Calculated properties

* GaAl3N4 (space group Amm2), -1.5% biaxial strain in the (001) plane, other dimensions held: HSE06+BSE n at 589 nm including e–h interaction 2.301
* LiCaCoH6 (space group F-43m), -2% (110) biaxial strain: HSE06+BSE n at 589 nm including e–h interaction 2.074